{"formula": "CoAu2Sn6", "sg": "P21/c", "xc": "r2SCAN meta-GGA", "nearest-neighbour bond length d(Co–Sn) [Å]": 2.58, "nearest-neighbour bond length d(Au–Sn) [Å]": 2.76}
{"formula": "tetragonal YRh4ZnAl2", "sg": "No. 123", "xc": "r2SCAN meta-GGA", "formation energy [eV/atom]": -0.88}
{"formula": "PtAs", "sg": "P-3m1", "xc": "DFT (PBEsol)", "wavenumber of the lowest-lying optical phonon at the Brillouin zone centre (negative if imaginary) [cm⁻¹]": 97.14, "e-ph resistivity at 300 K (I ∥ ab) [μΩ-cm]": 8.213, "c-axis resistivity due to electron-phonon scattering at 300 K [μΩ-cm]": 14.77, "electron-phonon coupling strength λ": 0.417, "average distance an electron travels between collisions at 300 K [nm]": 11.66}
{"formula": "triclinic Dy2Co(SO4)2(TeO3)2", "sg": "No. 2", "xc": "r²SCAN+U", "Dy-projected ⟨ωph⟩ [cm⁻¹]": 131, "Co-projected ⟨ωph⟩ [cm⁻¹]": 215, "Te-projected ⟨ωph⟩ [cm⁻¹]": 188, "S-projected ⟨ωph⟩ [cm⁻¹]": 687, "O-projected ⟨ωph⟩ [cm⁻¹]": 479}
{"formula": "orthorhombic CaLaAgSe3", "sg": "No. 63", "xc": "r²SCAN+rVV10", "hole effective mass along the c axis [m_0]": 0.66, "hole effective mass along the a axis [m_0]": 1.4, "hole effective mass along the b axis [m_0]": 2.1}
{"formula": "orthorhombic Ca2Pd5Zn5", "sg": "No. 47", "xc": "r2SCAN meta-GGA", "reflectivity (450 nm) [%]": 53, "reflectivity (550 nm) [%]": 61, "reflectivity (633 nm) [%]": 67, "reflectivity (650 nm) [%]": 68}
{"formula": "orthorhombic Ti3Co2Si3", "sg": "No. 63", "xc": "r2SCAN meta-GGA", "formation energy [eV/atom]": -0.73}
{"formula": "rhombohedral GeSi8C", "sg": "No. 160", "case": "(11-20) surface, 7.4 Å film", "xc": "PET-MAD-S 1.6 (machine-learned potential)", "surface energy per unit area [J/m2]": 1.24}
{"formula": "rhombohedral SrCa2Cu2Si2", "sg": "No. 166", "xc": "r2SCAN meta-GGA", "modulus of the calcium nuclear quadrupole coupling e²Qq/h [MHz]": 3.03, "highest pure quadrupole resonance frequency of calcium [MHz]": 0.650, "Cu-site Vzz [×10²¹ V/m²]": 8.47, "asymmetry parameter η of the Cu EFG tensor": 0.00, "modulus of the copper nuclear quadrupole coupling e²Qq/h [MHz]": 45.0, "highest pure quadrupole resonance frequency of copper [MHz]": 22.5}
{"formula": "NiAs-type SnCu", "case": "+3% shear strain between [0001] and [11-20]", "xc": "DFT (PBEsol)", "wavenumber of the lowest-lying optical phonon at the Brillouin zone centre (negative if imaginary) [cm⁻¹]": 107.2}
{"formula": "Mn3Sn", "sg": "P63/mmc", "case": "(10-10) surface, 4.6 Å film", "xc": "PBEsol+SOC", "remark": "doubtful", "E_vac − EF [eV]": 4.45}
{"formula": "BaCaAg2P2", "sg": "P-3m1", "case": "holes", "xc": "r²SCAN+SOC", "remark": "The undoped crystal's own electrons and holes change the coefficient by 10 μV/K or more up to 10¹⁹ per cm³ at 600 K and up to 10¹⁹ at 900 K, and the second set's often at heavier doping and lower temperature too. Those values hang on the gap, and on giving electrons and holes the same relaxation time. r2SCAN usually makes a gap too narrow. HSE06 gives these bands a gap of 0.55 eV", "Seebeck coefficient S at T = 600 K and doping concentration 1e+18 cm⁻³ [μV/K]": 159, "Seebeck coefficient S at T = 600 K and doping concentration 1e+19 cm⁻³ [μV/K]": 233, "Seebeck coefficient S at T = 600 K and doping concentration 1e+20 cm⁻³ [μV/K]": 113}
{"formula": "Cd4BeTe5", "sg": "R3m", "xc": "MACE-MPA-0+D3(BJ) (machine-learned potential)", "wavenumber of the lowest-lying optical phonon at the Brillouin zone centre (negative if imaginary) [cm⁻¹]": 17.17}
{"formula": "monoclinic As2Te3 (201)/cubic GaSb (110) heterojunction", "xc": "r²SCAN+rVV10 with HSE06 band edges", "valence band lineup (As2Te3 measured from GaSb) [eV]": -0.527, "conduction band lineup (As2Te3 measured from GaSb) [eV]": -0.477}
{"formula": "orthorhombic NiRhSi", "sg": "No. 62", "xc": "r2SCAN meta-GGA", "Si-site Vzz [×10²¹ V/m²]": 1.19, "asymmetry parameter η of the Si EFG tensor": 0.24}
{"formula": "orthorhombic NaAgCaBr4", "sg": "No. 74", "xc": "r²SCAN+rVV10", "Ca-site Vzz [×10²¹ V/m²]": -1.00, "asymmetry parameter η of the Ca EFG tensor": 0.70, "modulus of the calcium nuclear quadrupole coupling e²Qq/h [MHz]": 0.983, "highest pure quadrupole resonance frequency of calcium [MHz]": 0.200}
{"formula": "Pm-3n V3Sb(100) on Fd-3m C(100)", "xc": "r²SCAN+rVV10", "minimum atom–atom distance between film and substrate [Å]": 2.20, "interface dipole barrier [eV]": -1.32}
{"formula": "Gd2MgSe4", "sg": "Fd-3m", "xc": "r²SCAN+rVV10", "formation energy [eV/atom]": -1.93}
{"formula": "tetragonal CaMg4Ga2", "sg": "No. 136", "xc": "r2SCAN meta-GGA", "Ga 4s orbital occupancy per atom": 1.7, "occupied Ga 4s band center relative to the Fermi level [eV]": -6.24, "Ga 4p orbital occupancy per atom": 3.8, "occupied Ga 4p band center relative to the Fermi level [eV]": -1.92}
{"formula": "hexagonal Sc5Pb3", "sg": "No. 193", "xc": "r2SCAN meta-GGA", "scandium 3d density of states at the Fermi energy per eV per scandium atom": 0.81, "lead 6s density of states at the Fermi energy per eV per lead atom": 0.004, "lead 6p density of states at the Fermi energy per eV per lead atom": 0.056}
{"formula": "Pt5Zn2Ge", "sg": "Pbam", "xc": "r2SCAN meta-GGA", "single-crystal elastic constant C11 [GPa]": 275, "single-crystal elastic constant C12 [GPa]": 146, "single-crystal elastic constant C13 [GPa]": 179, "single-crystal elastic constant C22 [GPa]": 326, "single-crystal elastic constant C23 [GPa]": 181, "single-crystal elastic constant C33 [GPa]": 298}
{"formula": "monoclinic C6H7Br2N", "sg": "No. 14", "xc": "r²SCAN+rVV10 shifted to the HSE06 gap", "principal refractive index at 589 nm (axis inclined 3° to c)": 1.79, "nb(589 nm)": 1.93, "index of refraction at 589 nm approximately perpendicular to the bc-plane": 1.98}
{"formula": "tetragonal Sc4SnSe3", "sg": "No. 139", "case": "119Sn Mössbauer effect", "xc": "r2SCAN meta-GGA", "δ(Sn) relative to CaSnO3 or SnO2 [mm/s]": 1.91, "quadrupole splitting ΔEQ of Sn [mm/s]": 0.08, "Sn-site Vzz [×10²¹ V/m²]": -0.91, "asymmetry parameter η of the Sn EFG tensor": 0.00}
{"formula": "monoclinic CoPt5", "sg": "No. 12", "xc": "r²SCAN+SOC", "anisotropy constant K [MJ/m³]": 3.83, "MCA energy [meV per magnetic atom]": 2.1, "μ₀H_K [T]": 20, "κ (magnetic hardness)": 4.48, "theoretical maximum energy product [kJ/m³]": 48, "μ₀M_spin [T]": 0.49}